Crystal & Symmetry & System & Method & Remark & Surface energy σ [J/m2] \\
\hline
SrCuAsF & P4/nmm, no. 129 & (101) face, 11.0 Å film & r²SCAN & - & 0.75 \\
Li$_3$Ta$_8$Ir$_8$Al$_3$Sn$_5$ & Cm, no. 8 & (112) face & r²SCAN & may be polar & 2.29 \\
LiSc4Se5S & C2/m & (010) surface & r²SCAN & - & 0.43 \\
TlAuBr$_4$ & C2/c, no. 15 & (20$\bar{1}$) face & r2SCAN+rVV10 & may be polar & 0.27 \\
Tl$_2$Ag$_2$GeTe$_4$ & Fmm2, no. 42 & (110) face & r2SCAN+rVV10 & - & 0.31 \\
CeIr$_2$Ge$_2$ & P4/nmm, no. 129 & (100) face, 6.3 Å film & SevenNet-l3i5 (machine-learned potential) & doubtful: the cell's symmetry or starting geometry may have kept it from a lower structure & 1.20 \\
GdV$_2$O$_4$ & Fddd, no. 70 & (31$\bar{1}$) face & r2SCAN+U+rVV10 & - & 1.70 \\
CaCuSn$_3$ & Cmmm, no. 65 & (001) face, top layer a half layer of CaSn, then CuSn$_2$ & r²SCAN & - & 0.76 \\
Y5Co5Ga & Cmcm & (001) surface, ending in half a plane of Ga over Co & r²SCAN & - & 1.39 \\
Cs3ClBr2 & P-3m1 & (10-10) surface, 13.0 Å film & r²SCAN & - & 0.28 \\
RbK2I2 & P4/nmm, #129 & (113) surface plane & r2SCAN+rVV10 & - & 0.16 \\
CoMnO$_3$ & R$\bar{3}$, no. 148 & (0001) face & r²SCAN & - & 1.08 \\